When lithium iodide (100) with a Pd7Se2(001) overlayer is calculated with r2SCAN+rVV10, the closest atomic contact across the interface is 2.60 angstrom and the interface dipole Δ is 0.85 eV.
We ran r2SCAN+rVV10 on I4/mmm WSi2(101) on F-43m ZrCoBi(110) and found that its closest atomic contact across the interface is 2.20 angstrom and its interface dipole Δ is 1.23 eV.
When YGe3(010) with a Ta4AlC3(0001) overlayer is calculated with r2SCAN+rVV10, the closest atomic contact across the interface is 2.70 angstrom.
When barium fluoride (110) with a Sc4C3(110) overlayer is calculated with r2SCAN+rVV10, the closest atomic contact across the interface is 2.16 angstrom and the interface dipole Δ is 1.98 eV.
When calcium oxide (100) with a Ti3Se4(10-10) overlayer is calculated with r2SCAN+rVV10, the closest atomic contact across the interface is 1.91 angstrom.
When zirconium disulfide (0001) with a palladium monosilicide (111) overlayer is calculated with r2SCAN+rVV10, the closest atomic contact across the interface is 2.35 angstrom and the interface dipole Δ is -0.756 eV.
We ran r2SCAN+rVV10 on aluminum antimonide (100) with an YCuS2(100) overlayer and found that its closest atomic contact across the interface is 2.24 angstrom and its interface dipole Δ is -0.48 eV.
When zinc selenide (110) with a Zr2InN(0001) overlayer is calculated with r2SCAN+rVV10, the closest atomic contact across the interface is 2.69 angstrom and the interface dipole Δ is 0.592 eV.
When barium nickelate (10-10) with an antimony(0001) overlayer is calculated with r2SCAN+rVV10, the closest atomic contact across the interface is 3.03 angstrom and the interface dipole Δ is 0.75 eV.
We ran r2SCAN+rVV10 on Pnma ThSe2(001) on Fd-3m Si(111) and found that its closest atomic contact across the interface is 2.39 angstrom.
When Bi2In4S9(100) with an aluminum(100) overlayer is calculated with r2SCAN+rVV10, the closest atomic contact across the interface is 2.26 angstrom and the interface dipole Δ is -0.643 eV.
We ran r2SCAN+rVV10 on yttrium fluoride (010) with a TiRu(110) overlayer and found that its closest atomic contact across the interface is 2.07 angstrom and its interface dipole Δ is 0.82 eV.
We ran r2SCAN+rVV10 on lithium tantalate (11-20) with a hexagonal niobium nitride (10-10) overlayer and found that its closest atomic contact across the interface is 2.02 angstrom and its interface dipole Δ is 0.21 eV.
We ran r2SCAN+rVV10 on I4/mcm TiSb2(110) on P4mm BaTiO3(100) and found that its closest atomic contact across the interface is 1.93 angstrom and its interface dipole Δ is 0.35 eV.
When Pm-3m LaPb3(100) on R-3m SrZrN2(10-14) is calculated with r2SCAN+rVV10, the closest atomic contact across the interface is 2.49 angstrom and the interface dipole Δ is 1.10 eV.
We ran r2SCAN+rVV10 on P42/n Hf3Ge(100) on I41md NbP(001) and found that its closest atomic contact across the interface is 2.62 angstrom.
We ran r2SCAN+rVV10 on Cu2HgGeS4(103) with a trititanium aluminide (0001) overlayer and found that its closest atomic contact across the interface is 2.24 angstrom and its interface dipole Δ is -0.806 eV.
When I-42d MgSiAs2(001) on F-43m InP(100), fit 2 is calculated with r2SCAN+rVV10, the minimum atom–atom separation across the interface is 2.26 angstrom.
We ran r2SCAN+rVV10 on AlGaN2(100) [wurtzite (11-20)] with a rhombohedral lanthanum aluminate (01-12) overlayer, coincidence cell 3 and found that its closest atomic contact across the interface is 1.79 angstrom.
We ran r2SCAN+rVV10 on R-3m Sb(0001) on Fm-3m CaTe(100) and found that its closest atomic contact across the interface is 3.43 angstrom and its interface dipole Δ is 0.389 eV.
When barium oxide (100) with a boron phosphide (100) overlayer is calculated with r2SCAN+rVV10, the closest atomic contact across the interface is 1.32 angstrom.
When SiGe(110) with a δ-NbN(100) overlayer is calculated with r2SCAN+rVV10, the closest atomic contact across the interface is 2.62 angstrom and the interface dipole Δ is -2.08 eV.
When Pm-3m PdCu3(100) on R-3c Al2O3(11-23) is calculated with r2SCAN+rVV10, the closest atomic contact across the interface is 2.08 angstrom and the interface dipole Δ is 0.843 eV.
When germanium(100) with a copper germanide (001) overlayer is calculated with r2SCAN+rVV10, the closest atomic contact across the interface is 2.41 angstrom and the interface dipole Δ is 0.00 eV.
We ran r2SCAN+rVV10 on germanium monosulfide (100) with a ScPt3(100) overlayer and found that its closest atomic contact across the interface is 2.37 angstrom and its interface dipole Δ is 0.90 eV.
We ran r2SCAN+rVV10 on P6222 TaGe2(10-10) on P-1 HfZrO4(101) [baddeleyite (-101)] and found that its closest atomic contact across the interface is 1.93 angstrom and its interface dipole Δ is 0.459 eV.
When P3221 SiO2(01-11) on Fm-3m RbH(110) is calculated with r2SCAN+rVV10, the closest atomic contact across the interface is 1.48 angstrom.
When silver hexafluorotantalate (001) with a Ti2AlN(0001) overlayer is calculated with r2SCAN+rVV10, the closest atomic contact across the interface is 2.02 angstrom and the interface dipole Δ is 0.86 eV.
When tetragonal zirconia(101) with a MgAg(110) overlayer, coincidence cell 3 is calculated with r2SCAN+rVV10, the closest atomic contact across the interface is 2.00 angstrom and the interface dipole Δ is 0.493 eV.
We ran r2SCAN+rVV10 on barium stannate (100) with a tantalum carbide (100) overlayer and found that its closest atomic contact across the interface is 1.98 angstrom and its interface dipole Δ is 0.0808 eV.
When neodymium orthoborate (011) with a SrTl(111) overlayer is calculated with r2SCAN+rVV10, the closest atomic contact across the interface is 2.43 angstrom and the interface dipole Δ is 1.72 eV.
When Ge2As2Te5(0001) with a Nb2Se(001) overlayer is calculated with r2SCAN+rVV10, the closest atomic contact across the interface is 2.91 angstrom and the interface dipole Δ is -0.60 eV.